At the r2SCAN+rVV10 level, cubic Ag1 Pd4 Te8 (space group #216) shows an energy above the ground-state hull of 83 meV atom⁻¹, an energy of cohesion of 3.39 eV atom⁻¹, an electronic density of states at the Fermi level N(EF) of 0.54 per eV per atom, a Sommerfeld constant without mass enhancement of 16.5 mJ/(mol K²), a crystallographic density Dx of 7.23 g cm⁻³ and a spin-orbit-corrected formation energy per atom of -0.240 eV atom⁻¹.
At the r2SCAN level, monoclinic Ga1 Mn1 (space group #12) shows an energy above the ground-state hull of 49 meV atom⁻¹, an energy of cohesion of 3.22 eV atom⁻¹, an electronic density of states at the Fermi level N(EF) of 0.37 per eV per atom, a Sommerfeld constant without mass enhancement of 1.76 mJ/(mol K²) and a crystallographic density Dx of 7.24 g cm⁻³.
At the r2SCAN level, orthorhombic Ca3 Ga9 In2 (space group #71) shows an energy above the ground-state hull of 55 meV atom⁻¹, an energy of cohesion of 2.99 eV atom⁻¹, an electronic density of states at the Fermi level N(EF) of 0.34 per eV per atom, a Sommerfeld constant without mass enhancement of 11.1 mJ/(mol K²) and a crystallographic density Dx of 5.52 g cm⁻³.
At the r2SCAN level, orthorhombic Cu5 Sc1 Zn7 (space group #44) shows an energy above the ground-state hull of 6 meV atom⁻¹, an energy of cohesion of 2.79 eV atom⁻¹, an electronic density of states at the Fermi level N(EF) of 0.41 per eV per atom, a Sommerfeld constant without mass enhancement of 12.5 mJ/(mol K²) and a crystallographic density Dx of 7.68 g cm⁻³.
According to r2SCAN, NbPd8Al2 (space group C2/m) has an energy above the ground-state hull of 46 meV atom⁻¹, an energy of cohesion of 4.80 eV atom⁻¹, an electronic density of states at the Fermi level N(EF) of 0.47 per eV per atom, a Sommerfeld constant without mass enhancement of 12.1 mJ/(mol K²) and a crystallographic density Dx of 10.15 g cm⁻³.
According to r2SCAN, orthorhombic Mo1 V1 (space group #74) has an energy above the ground-state hull of 0.0 meV atom⁻¹, an energy of cohesion of 5.28 eV atom⁻¹, an electronic density of states at the Fermi level N(EF) of 0.67 per eV per atom, a Sommerfeld constant without mass enhancement of 3.18 mJ/(mol K²) and a crystallographic density Dx of 8.50 g cm⁻³.
According to r2SCAN, La5Rh3 (space group P-1) has an energy above the ground-state hull of 0.0 meV atom⁻¹, an energy of cohesion of 5.17 eV atom⁻¹, an electronic density of states at the Fermi level N(EF) of 0.71 per eV per atom, a Sommerfeld constant without mass enhancement of 13.36 mJ/(mol K²) and a crystallographic density Dx of 7.28 g cm⁻³.
According to r2SCAN, orthorhombic Cu1 P3 Si2 (space group #44) has an energy above the ground-state hull of 5 meV atom⁻¹, an energy of cohesion of 4.17 eV atom⁻¹, an electronic density of states at the Fermi level N(EF) of 0.05 per eV per atom, a Sommerfeld constant without mass enhancement of 0.72 mJ/(mol K²) and a crystallographic density Dx of 3.30 g cm⁻³.
According to r2SCAN, tetragonal Pd1 Sc1 Zn1 Zr1 (space group #99) has an energy above the ground-state hull of 60 meV atom⁻¹, an energy of cohesion of 4.38 eV atom⁻¹, an electronic density of states at the Fermi level N(EF) of 0.61 per eV per atom, a Sommerfeld constant without mass enhancement of 5.76 mJ/(mol K²) and a crystallographic density Dx of 7.00 g cm⁻³.
According to r2SCAN, monoclinic Ga2 Sn1 Zn3 (space group #12) has an energy above the ground-state hull of 105 meV atom⁻¹, an energy of cohesion of 2.12 eV atom⁻¹, an electronic density of states at the Fermi level N(EF) of 0.37 per eV per atom, a Sommerfeld constant without mass enhancement of 5.16 mJ/(mol K²), a crystallographic density Dx of 6.80 g cm⁻³ and a spin-orbit-corrected formation energy per atom of 0.106 eV atom⁻¹.
According to r2SCAN+rVV10, triclinic Br2 F4 Pu1 (space group #2) has an energy above the ground-state hull of 83 meV atom⁻¹, an energy of cohesion of 4.17 eV atom⁻¹, an electronic density of states at the Fermi level N(EF) of 0.48 per eV per atom, a Sommerfeld constant without mass enhancement of 7.98 mJ/(mol K²), a crystallographic density Dx of 5.48 g cm⁻³ and a spin-orbit-corrected formation energy per atom of -2.722 eV atom⁻¹.
At the r2SCAN level, tetragonal Mg1 Sc2 Y1 (space group #123) shows an energy above the ground-state hull of 68 meV atom⁻¹, an energy of cohesion of 3.46 eV atom⁻¹, an electronic density of states at the Fermi level N(EF) of 0.80 per eV per atom, a Sommerfeld constant without mass enhancement of 7.60 mJ/(mol K²) and a crystallographic density Dx of 3.20 g cm⁻³.